DFT results

When Rb₂Zn₃GeAs₄ in #21 is calculated with PET-OMat-S (machine-learned potential), the unit-cell volume (20 atoms) is 518.8 Å³ and the volume per atom is 25.94 Å³. We ran DFT-HSE06 on HfMoN₂ in #59 and found that its unit-cell volume is 85.50 Å³, its number of atoms in the cell is 8 and its volume per atom is 10.69 Å³. We ran DFT-HSE06 on Mg3Hf2ZrNi3 in Amm2 and found that its unit-cell volume is 306.1 Å³, its number of formula units Z is 2 and its volume per atom is 17.01 Å³. When ZrSi₅N₈ in #216 is calculated with PET-OMat-S (machine-learned potential), the unit-cell volume (56 atoms) is 526.9 Å³. We ran DFT-PBE on WFe₂Al in #225 (remark: not the ground state) and found that its unit-cell volume is 200.5 Å³ and its number of atoms in the cell is 16. When calcium trisulfide in #41 is calculated with DFT-PBEsol, the unit-cell volume (Z = 4) is 340.1 Å³. When InGaAlAs₃ in #156 is calculated with SevenNet-0 (machine-learned potential), the unit-cell volume (Z = 1) is 153.8 Å³. When Pb3Hg3S2Se4 in P4mm is calculated with PET-OMat-S (machine-learned potential), the unit-cell volume is 318.6 Å³ and the number of atoms in the cell is 12. We ran DFT (LDA) on fcc iridium and found that its unit-cell volume (4 atoms) is 55.90 Å³. We ran r²SCAN+rVV10 on Ga2Al2BAs5 in R3m and found that its unit-cell volume (hexagonal axes) is 626.2 Å³, its number of atoms in the cell is 30 and its volume per atom is 20.87 Å³. When MgTl2SiTe2Se2 in C2 is calculated with DFT-PBEsol, the unit-cell volume is 449.7 Å³ and the number of formula units Z is 2. We ran DFT-PBEsol on Sr₃Rh₂O₇ in #139 and found that its unit-cell volume is 308.3 Å³, its number of formula units Z is 2 and its volume per atom is 12.84 Å³.